In7AlP8 (space group P-42m); PBE+D3(BJ); unit cell volume 403.8 Å³; number of formula units Z 1
Cs2HgPb (space group Cmcm); HSEsol; cell volume 733.8 Å³; number of formula units Z 4
Cd1 Mg7 O64 Zn56 (space group Cm, #8); r2SCAN; cell volume (256 atoms) 3039 Å³
K3Ba (space group Fm-3m); optB88-vdW; volume of the conventional unit cell 1098 Å³; number of atoms in the cell 16; volume per atom 68.61 Å³
ordered Hf0.75Ti0.25TaSi (space group Amm2, #38); BEEF-vdW; unit cell volume 423.0 Å³; number of atoms in the cell 24
AgCd2GaSe2S2 (space group Fmm2); LDA; unit cell volume 765.7 Å³; number of formula units Z 4
La1 Ni1 Sb2 (space group P4/nmm, #129); r2SCAN+SOC; unit cell volume 197.1 Å³; number of atoms in the cell 8; volume per atom 24.64 Å³
CaMgGa3 (space group I-4m2); PBEsol; unit-cell volume (Z = 2) 203.3 Å³; volume per atom 20.33 Å³